{"compound": "HgCu2SiS4", "space_group": "Pc, #7", "method": "DFT-PBEsol", "volume [Å³/atom]": 18.8}